crystal	symmetry	theory	result
monoclinic Na2SiN2	C2/m	HSE12s	cell volume V 155.8 Å³; number of formula units Z 2
tetragonal TiCu2Co2	I4/mmm	MACE-MPA-0 (machine-learned potential)	unit cell volume 124.3 Å³; number of formula units Z 2
C3Te8	P-1	HSE06+D3	unit cell volume 677.5 Å³; number of atoms in the cell 22; volume per atom 30.80 Å³
tetragonal H2SiO	I-4	r2SCAN+D4	cell volume (32 atoms) 386.9 Å³
CsNaF2	R-3m	SevenNet-0+D3(BJ) (machine-learned potential)	unit cell volume (hexagonal axes) 231.4 Å³; number of formula units Z 3
tetragonal DyFe4Al8	I4/mmm	r²SCAN	cell volume V 377.5 Å³; number of atoms in the cell 26
monoclinic Sc2CuSi	P21/m	r²SCAN	unit cell volume (8 atoms) 144.3 Å³; volume per atom 18.04 Å³
zinc-blende BN	-	GGA-PBEsol	unit cell volume (Z = 4) 46.96 Å³